DFT results

## Ti₂RuNi₂Si₅ (space group I4mm), I4mm-type order, 56% pairs of dissimilar atoms
HSE06 hybrid DFT results
electronic DOS in a window of about ±0.4 eV centered on the Fermi energy: 0.342 states/eV per atom

## Cs₃B₆H₁₂Se₄Br (space group P6₃mc), Ba dopant on a Cs site (Ba_Cs)
r2SCAN with HSE06 band edges results
zero-phonon line energy E_ZPL for capture of a hole by the defect with charge -1: 4.12 eV
structural relaxation energy after a defect of charge -1 captures a hole: 0.67 eV
average phonon energy for hole capture in charge state -1: 97 meV
classical nonradiative hole-trapping barrier (defect charge -1 before capture): 4.40 eV
emission peak energy for radiative hole capture in charge state -1: 3.45 eV
full width at half maximum of the emission band at room temperature for hole capture at charge -1: 0.62 eV

## Sc₅Co₄Pt (space group P4/mmm)
PET-OMat-S (machine-learned potential) results
compression modulus: 116 GPa

## K₃NpPu₂O₉ (space group P3̄m1)
r2SCAN meta-GGA results
energy above the convex hull: 45 meV/atom
atomisation energy per atom: 5.47 eV per atom
ρ_calc: 6.98 g/cm^3
heat of formation with spin-orbit effects included: -2.931 eV per atom

## SrPtAl₄ (space group Cmcm)
r2SCAN meta-GGA results
dip position in the reflection spectrum: 510 nm
reflectivity at the dip: 55 %

## Dy₃InS₆ (space group Pnnm)
r2SCAN shifted to the HSE06 gap results
refractive index na at 589 nm: 2.83
n (E ∥ b, λ = 589 nm): 2.97
index of refraction along c at a wavelength of 589 nm: 2.86

## InGeS₃ (space group P3̄1m), negative charge carriers (e⁻)
r2SCAN+SOC results
Seebeck coefficient at room temperature and a carrier concentration of 1e+18 cm⁻³: -295 μV/K
Seebeck coefficient at room temperature and a carrier concentration of 1e+19 cm⁻³: -122 μV/K
Seebeck coefficient at room temperature and a carrier concentration of 1e+20 cm⁻³: -33 μV/K

## CsCeZn₂Br₈ (space group R3̄)
r2SCAN+U results
ΔE to next VB (same spin): 0.30 eV
energy separation between the spin-up and spin-down valence-band maxima: 0.30 eV

## CaFe₂Ni₃ (space group P6/mmm), neutral Ni-site vacancy (V_Ni), 36 atoms per supercell
DFT (PBEsol) results
electronic DOS in a window of about ±0.4 eV centered on the Fermi energy: 0.825 states/eV per atom
DOS spin polarization near EF: -58.83 %
net spin magnetic moment per cell: 41.6 Bohr magnetons
largest on-site spin moment: 2.725 Bohr magnetons

## C₉H₁₀EuN₃O₉ (space group P1̄)
r2SCAN+rVV10 results
hole effective mass parallel to the layers: 6.5 m_e
valence-band density-of-states effective mass: 9.0 m_e
effective valence band density of states (300 K): 6.8e+20 cm⁻³
ΔE to next VB (same spin): 0.06 eV
energy separation between the spin-up and spin-down valence-band maxima: 0.01 eV

## Sr₂YAlS₅ (space group Cmc2₁), T = 600 K
r2SCAN meta-GGA results
median group velocity vg of the heat carriers in the direction of maximum thermal conductivity: 1.8 km s⁻¹
median lifetime of heat-carrying phonons along the direction of highest thermal conductivity: 2.2 ps

## BaZn2O3 (space group Immm), N on O's site, site 4j at 0.5 0 0.21, in the growth that favours it most
r2SCAN with HSE06 band edges results
remark: further charges may be stable
E_f(q = +3, EF = E_VBM): 0.32 eV
E_f(q = +2, EF = E_VBM): 1.04 eV
E_f(q = +1, EF = E_VBM): 1.63 eV
E_f(q = 0, EF = E_VBM): 2.44 eV
E_f(q = -1, EF = E_VBM): 3.79 eV

## CoPdZn₂ (space group I4/mmm)
r2SCAN meta-GGA results
rigidity modulus: 51 GPa
Young's modulus E: 137 GPa

## triclinic RhBi₂
HSE06+SOC results
intrinsic thermopower along the third most conductive direction at room temperature: 31 μV/K
intrinsic thermopower along the third most conductive direction at 600 K: 44 μV/K
intrinsic thermopower along the third most conductive direction at 900 K: 39 μV/K

## Zr₂TaRu₅B₂ (space group P4/mbm)
r2SCAN meta-GGA results
B 2p orbital occupancy per atom: 2.4
occupied B 2p band centre relative to EF: -4.00 eV

## C₂₈H₂₂CuN₈O₆ (space group P1̄)
r2SCAN+rVV10 results
Cu 3d orbital occupancy per atom: 9.3
barycentre of the filled part of the Cu 3d band referenced to the valence band edge Ev: -2.33 eV
C 2p orbital occupancy per atom: 2.7
barycentre of the filled part of the C 2p band referenced to the valence band edge Ev: -5.19 eV
O 2p orbital occupancy per atom: 4.8
barycentre of the filled part of the O 2p band referenced to the valence band edge Ev: -3.84 eV

## GaAlTe2 (space group Cmc21)
r2SCANh results
volume per atom: 32.7 Å³ per atom

## CaCdO₂ (space group Pnma)
r2SCAN meta-GGA results
volume per atom: 13.6 Å³ per atom

## Mo₅Al₂₂ (space group Fdd2)
r2SCAN meta-GGA results
compression modulus: 133 GPa

## cotunnite-type europous chloride
r2SCAN+rVV10 results
√⟨u_a²⟩ of Eu at 298 K: 0.120 Å
Eu rms displacement from equilibrium along b, ⟨u_b²⟩^(1/2), at 298 K: 0.119 Å
298 K rms displacement ⟨u_c²⟩^(1/2) of europium atoms: 0.121 Å
√⟨u_a²⟩ of Cl at 298 K: 0.121 Å
Cl rms displacement from equilibrium along b, ⟨u_b²⟩^(1/2), at 298 K: 0.128 Å
298 K rms displacement ⟨u_c²⟩^(1/2) of chlorine atoms: 0.122 Å

## Cl (space group Cmce), at 1.5 GPa
HSE06+D3 results
remark: doubtful
hole effective mass (harmonic mean over directions): 1.562 m_e

## WGa₄ (space group Im3̄m)
r2SCAN meta-GGA results
solar absorptivity of the opaque material: 58 %
visible light transmission (VLT) through a 10 nm film: 27 %
avg. Im ε_inter for λ from 800 to 2500 nm: 11

## Fr2CdZn3F12 (space group R-3m)
r2SCAN meta-GGA results
Cd 4d orbital occupancy per atom: 9.9
occupied Cd 4d band centre relative to EF: -5.24 eV
Zn 3d orbital occupancy per atom: 9.7
occupied Zn 3d band centre relative to EF: -4.12 eV
F 2p orbital occupancy per atom: 5.7
occupied F 2p band centre relative to EF: -2.21 eV

## WTeO6 (space group P-3)
HSEsol results
remark: doubtful: it includes the strain energy of another functional's geometry
total energy with respect to the R3̄-ordered phase: 2.114 meV/atom

## Hf3Ti3C2N3 (space group P21/m), (10-1) surface
r2SCAN meta-GGA results
work function Φ: 3.13 eV

## Li₄Ba (space group P6₃/mmc)
r2SCAN meta-GGA results
Vzz at the Ba nucleus: -3.07 ×10²¹ V/m²
electric field gradient asymmetry η at the barium nucleus: 0.14
magnitude of the Ba quadrupole coupling constant: 17.5 MHz
highest Ba NQR frequency: 8.79 MHz

## C₃₀H₈F₁₀N₄ (space group P1̄)
r2SCAN+rVV10 results
F 2p orbital occupancy per atom: 5.0
barycentre of the filled part of the F 2p band referenced to the valence band edge Ev: -7.72 eV

## CaVSbO₆ (space group P3̄1c)
r2SCAN meta-GGA results
Vzz at the Ca nucleus: -0.52 ×10²¹ V/m²
electric field gradient asymmetry η at the calcium nucleus: 0.00
magnitude of the Ca quadrupole coupling constant: 0.514 MHz
highest Ca NQR frequency: 0.110 MHz
Vzz at the V nucleus: 0.75 ×10²¹ V/m²
electric field gradient asymmetry η at the vanadium nucleus: 0.00

## RbGe₂SiP₃ (space group Pmc2₁)
r2SCAN+rVV10 results
Rb 4p orbital occupancy per atom: 6.0
barycentre of the filled part of the Rb 4p band referenced to the valence band edge Ev: -11.58 eV
Ge 4s orbital occupancy per atom: 1.4
barycentre of the filled part of the Ge 4s band referenced to the valence band edge Ev: -8.17 eV
Ge 4p orbital occupancy per atom: 2.5
Si 3p orbital occupancy per atom: 2.5

## YIrAsO (space group P4/nmm)
r2SCAN meta-GGA results
Vzz at the O nucleus: 0.66 ×10²¹ V/m²
electric field gradient asymmetry η at the oxygen nucleus: 0.00
magnitude of the O quadrupole coupling constant: 0.408 MHz
highest O NQR frequency: 0.123 MHz

## AlW₃O₈ (space group P1̄)
r2SCAN+U results
volume per atom: 10.7 Å³ per atom

## 1T-titanium disulphide
GW (G0W0 from HSE06) results
computed smallest direct gap: 1.31 eV
QP weight at the VBM: 0.75
spectral weight of the quasiparticle peak at the CBM: 0.73